Simulation summary

- Hf2MoIr (P4/mmm): r2SCAN meta-GGA quadrupole coupling size (Hf) 213 MHz, field gradient Vzz (Mo) -6.54 ×10²¹ V/m², field gradient's asymmetry (Mo) 0.00
- GeS (R-3m): G0W0 from HSE06 with spin-orbit coupling inversion energy by G0W0 (negative if inverted) 0.96 eV, margin of the class by G0W0 0.96 eV, lasting inversion energy by G0W0 0.96 eV
- Cs2NaSbCl6 double perovskite (Fm-3m): r2SCAN+rVV10 field gradient Vzz (Cs) 0.00 ×10²¹ V/m², field gradient Vzz (Na) 0.00 ×10²¹ V/m², field gradient Vzz (Sb) 0.00 ×10²¹ V/m², field gradient Vzz (Cl) 9.98 ×10²¹ V/m², field gradient's asymmetry (Cl) 0.00, quadrupole coupling size (Cl) 19.7 MHz
- C8H8CuN6O4 (P21/c): r2SCAN+rVV10 formation energy -0.09 eV/atom
- O3Rb3Tl (C2/m): r2SCAN shifted to the HSE06 gap refractive index at 589 nm (at 34° from a) 1.83, refractive index at 589 nm (at 44° from c) 1.99, refractive index at 589 nm (along b) 1.99
- CaMg6MnO8 (P4/mmm), (001) surface: r2SCAN+U surface energy 0.78 J/m2
- cubic perovskite Cl3CsYb, +2.4% axial strain in the [110] direction: HSE06 hybrid DFT computed band gap 3.12 eV
- O5Pr2S2Ti2 (I4/mmm): r2SCAN meta-GGA mean Bader charge (Pr) 2.07 e, mean Bader charge (Ti) 2.32 e, mean Bader charge (O) -1.24 e, mean Bader charge (S) -1.30 e